DFT results

With r²SCAN, we obtain for Tc$_2$MoTi (space group Fm-3m, no. 225) a net magnetic moment of 0.00 μB per formula unit.
With PBE, we obtain for SnGeSe$_2$ (space group R-3m, no. 166) a net magnetic moment of 0.00 μB per formula unit.
With r2SCAN+U, we obtain for Rb3Cu2HgF9 (space group C2) a net magnetic moment of 0.00 μB per formula unit.
With HSE06, we obtain for HgCuO$_2$ (space group C2/m, no. 12) a net magnetic moment of 0.00 μB per formula unit.
With HSE06, we obtain for Ti$_3$Mn$_2$O$_8$ (space group C2/m, no. 12) a net magnetic moment of 0.00 μB per formula unit.
Calculations on the neodymium titanium vanadium oxide Nd2TiVO6 (space group C2/m, monoclinic) with r²SCAN (remark: 4f moments left out) yield a net magnetic moment of 0.00 μB per formula unit.
Calculations on tetragonal MnRh$_2$Sb with r²SCAN yield a net magnetic moment of 4.47 μB per formula unit.
Calculations on AlCdLiF$_6$ (space group P-31c, no. 163) with r²SCAN yield a net magnetic moment of 0.00 μB per formula unit.
Calculations on NiFeMn$_2$ (space group Cmmm, no. 65) with r²SCAN (remark: another spin order may be lower) yield a net magnetic moment of 8.61 μB per formula unit.
With r2SCANh, we obtain for GaMg$_2$PN$_4$ (space group Pmn2$_1$, no. 31) a net magnetic moment of 0.00 μB per formula unit.
With r²SCAN, we obtain for Hf$_3$BN$_2$ (space group Immm, no. 71) a net magnetic moment of 0.00 μB per formula unit.
Calculations on Gd$_2$Ba$_3$P$_4$S$_{16}$ (space group Pbcn, no. 60) with r2SCANh (remark: in its own antiferromagnetic order) yield a net magnetic moment of 0.00 μB per formula unit.
Calculations on Bi$_2$MgSr$_2$ (space group Ibam, no. 72) with PBE yield a net magnetic moment of 0.00 μB per formula unit.
With r²SCAN, we obtain for VTi$_2$N$_3$ (space group P2/c, no. 13) a net magnetic moment of 0.00 μB per formula unit.
Calculations on Mn$_2$MgTe$_3$ (space group I4/mmm, no. 139) with r2SCAN+rVV10 yield a net magnetic moment of 0.00 μB per formula unit.
Calculations on Ag$_3$La$_3$As$_4$ (space group C2/m, no. 12) with r²SCAN yield a net magnetic moment of 0.00 μB per formula unit.